Calculated properties

Task: estimate the the Boltzmann equation for a metal (on r2SCAN's electron-phonon coupling, with PBEsol's spin-orbit correction) result for AcPd₂Bi₂ (space group P2₁/m, no. 11).
Answer: electron mean free path λ at 300 K (r2SCAN, with any SOC correction) 4.0 nm, resistivity due to electron-phonon scattering at 300 K 75.41 uOhm cm, line resistivity at 8 nm linewidth and 300 K (square cross-section, r2SCAN with any spin-orbit coupling correction) 79.7 uOhm cm, r2SCAN Drude scattering time τ of electrons at 300 K, including any SOC correction 7.5 fs, resistivity anisotropy ρ_max/ρ_min (r2SCAN, with any spin-orbit correction) 2.34 and ρph(300 K) along the best-conducting direction (r2SCAN, SOC-corrected where applicable) 56.59 uOhm cm

Task: estimate the phonons alone in r2SCAN, at 300 K result for Ca₂Pd₂Al (space group C2/c, no. 15).
Answer: electron mean free path λ at 300 K (r2SCAN, with any SOC correction) 18.7 nm and resistivity due to electron-phonon scattering at 300 K 19.82 uOhm cm

Task: estimate the phonons alone in r2SCAN, at 300 K result for YB₂C₂ (space group P4/mbm, no. 127).
Answer: electron mean free path λ at 300 K (r2SCAN, with any SOC correction) 9.9 nm and intrinsic (phonon-limited) resistivity ρe-ph at T = 300 K (r²SCAN plus SOC correction, if any) 16.88 uOhm cm

Q: What does phonons alone in r2SCAN, at 300 K give for L21 Cu₂TiIn?
A: The electron mean free path λ at 300 K (r2SCAN, with any SOC correction) is 6.9 nm and the intrinsic (phonon-limited) resistivity ρe-ph at T = 300 K (r²SCAN plus SOC correction, if any) is 18.41 uOhm cm.